{"formula": "Ta3Nb3AsP5", "sg": "Cm", "xc": "DFT (PBEsol)", "unit-cell volume [Å³]": 378.4, "number of formula units Z": 2}
{"formula": "YAg2In", "sg": "Fm-3m", "xc": "r2SCAN meta-GGA", "unit cell volume (Z = 4) [Å³]": 336.1, "volume per atom [Å³]": 21.01}
{"formula": "Pd", "sg": "I4/mmm", "xc": "SevenNet-l3i5 (machine-learned potential)", "unit cell volume [Å³]": 31.35, "number of atoms in the cell": 2}
{"formula": "WPtS4", "sg": "P2/m", "xc": "rev-vdW-DF2", "conventional cell volume [Å³]": 113.4, "number of formula units Z": 1}
{"formula": "Y2SeS", "sg": "R3m", "xc": "r2SCAN meta-GGA", "volume of the conventional unit cell (hexagonal axes, 12 atoms) [Å³]": 272.6, "volume per atom [Å³]": 22.72}
{"formula": "Ba2Cu2Cr2Te5S", "sg": "Pm", "xc": "SevenNet-0 (machine-learned potential)", "cell volume V [Å³]": 330.1, "number of atoms in the cell": 12}
{"formula": "GeSiN2O", "sg": "P21", "xc": "DFT (PBEsol)", "unit cell volume (10 atoms) [Å³]": 130.1}
{"formula": "Pd2ZrIn", "sg": "Fm-3m", "xc": "rVV10", "cell volume (Z = 4) [Å³]": 297.1}
{"formula": "ErMnCo4", "sg": "F-43m", "xc": "HSE06 hybrid DFT", "volume of the conventional unit cell (24 atoms) [Å³]": 347.0, "volume per atom [Å³]": 14.46}
{"formula": "TaNb2C3", "sg": "P-6m2", "xc": "r2SCAN meta-GGA", "conventional cell volume (6 atoms) [Å³]": 69.40, "volume per atom [Å³]": 11.57}
{"formula": "KNaH2", "sg": "R-3m", "xc": "rev-vdW-DF2", "unit-cell volume (hexagonal axes) [Å³]": 214.8, "number of formula units Z": 3}
{"formula": "Rb2TlAlF6", "sg": "F-43m", "xc": "HSE06 hybrid DFT", "unit cell volume [Å³]": 716.0, "number of atoms in the cell": 40}
{"formula": "rhombohedral Sb", "sg": "R-3m", "xc": "PET-OMat-S (machine-learned potential)", "volume of the conventional unit cell (hexagonal axes, 6 atoms) [Å³]": 192.1, "volume per atom [Å³]": 32.02}
{"formula": "BeCu2GeS4", "sg": "Aem2", "xc": "r2SCAN meta-GGA", "unit cell volume [Å³]": 550.5, "number of formula units Z": 4, "volume per atom [Å³]": 17.20}
{"formula": "Zr2Be2Zn", "sg": "P4/mbm", "xc": "r2SCAN meta-GGA", "cell volume (Z = 2) [Å³]": 154.4}
{"formula": "Gd5Pd2Cd", "sg": "I4/mcm", "xc": "PBE+U", "cell volume V (Z = 4) [Å³]": 869.1, "volume per atom [Å³]": 27.16}
{"formula": "Pb3HgSeTe3", "sg": "Amm2", "xc": "GFN1-xTB (tight binding)", "cell volume (Z = 2) [Å³]": 455.3, "volume per atom [Å³]": 28.46}
{"formula": "BaPt2O4", "sg": "I41/a", "xc": "r2SCAN meta-GGA", "unit cell volume [Å³]": 413.3, "number of atoms in the cell": 28}
{"formula": "TeOCl4", "sg": "I4/m", "xc": "rev-vdW-DF2", "unit cell volume (12 atoms) [Å³]": 284.3}
{"formula": "KAlF2Cl2", "sg": "P4/mmm", "xc": "r2SCAN meta-GGA", "cell volume V [Å³]": 109.4, "number of formula units Z": 1}
{"formula": "As2SSeCl2", "sg": "P21/m", "xc": "PBE+D3(BJ)", "conventional cell volume (Z = 2) [Å³]": 274.9, "volume per atom [Å³]": 22.91}
{"formula": "Ag3CuAl2", "sg": "P3m1", "xc": "r2SCAN meta-GGA", "unit cell volume (6 atoms) [Å³]": 95.31}
{"formula": "Y3CoAl3Sn2", "sg": "P-62m", "xc": "r2SCAN+rVV10", "conventional cell volume [Å³]": 190.3, "number of atoms in the cell": 9}
{"formula": "NiCo2S4", "sg": "Fd-3m", "xc": "r2SCAN meta-GGA", "conventional cell volume [Å³]": 802.7, "number of formula units Z": 8}